DFT results

Task: estimate the r2SCAN+U result for Ni₂FeGeO₆ (space group P1, #1).
Answer: 4p orbital population per Ge atom (occupied states) 0.9, occupied Ge 4p band centre relative to the VBM -5.29 eV, 2p orbital population per O atom (occupied states) 5.1 and occupied O 2p band centre relative to the VBM -3.42 eV

Task: estimate the r²SCAN result for Nb4GaSi (space group P4/mcc).
Answer: 3p orbital population per Si atom (occupied states) 2.8 and occupied Si 3p band center relative to the Fermi level -3.89 eV

Task: estimate the r²SCAN result for Hf3ZrO8 (space group P-1).
Answer: 5d orbital population per Hf atom (occupied states) 1.7, occupied Hf 5d band centre relative to the VBM -3.39 eV, 4d orbital population per Zr atom (occupied states) 1.7, occupied Zr 4d band centre relative to the VBM -3.34 eV, 2p orbital population per O atom (occupied states) 4.9 and occupied O 2p band centre relative to the VBM -2.38 eV

Q: What does r2SCAN+rVV10 give for C₁₅H₁₄AuCl₂NS₂ (space group C2/c, #15)?
A: The 2p orbital population per C atom (occupied states) is 2.8, the occupied C 2p band centre relative to the VBM is -4.15 eV, the 3p orbital population per S atom (occupied states) is 4.1, the occupied S 3p band centre relative to the VBM is -2.84 eV, the 3p orbital population per Cl atom (occupied states) is 5.5 and the occupied Cl 3p band centre relative to the VBM is -1.63 eV.

Task: estimate the r2SCAN+rVV10 result for Cs₂CoPd₂S₄ (space group Fmmm, #69).
Answer: 5p orbital population per Cs atom (occupied states) 6.0, occupied Cs 5p band centre relative to the VBM -9.01 eV, 3d orbital population per Co atom (occupied states) 7.7, occupied Co 3d band centre relative to the VBM -1.83 eV, 4d orbital population per Pd atom (occupied states) 8.9 and occupied Pd 4d band centre relative to the VBM -3.13 eV

Q: What does r²SCAN give for WIr₂Zn₂ (space group Cmmm, #65)?
A: The 5d orbital population per W atom (occupied states) is 4.9, the occupied W 5d band center relative to the Fermi level is -3.37 eV, the 5d orbital population per Ir atom (occupied states) is 8.1, the occupied Ir 5d band center relative to the Fermi level is -3.23 eV, the 3d orbital population per Zn atom (occupied states) is 10 and the occupied Zn 3d band center relative to the Fermi level is -7.35 eV.

Task: estimate the r2SCAN+rVV10 result for C12H9F3N2Si (space group P-1).
Answer: 2p orbital population per C atom (occupied states) 2.8, occupied C 2p band centre relative to the VBM -4.42 eV, 2p orbital population per F atom (occupied states) 5.6 and occupied F 2p band centre relative to the VBM -5.03 eV

Q: What does r²SCAN give for Pd₄AgSb (space group C2/m, #12)?
A: The 5p orbital population per Sb atom (occupied states) is 3.2 and the occupied Sb 5p band center relative to the Fermi level is -4.71 eV.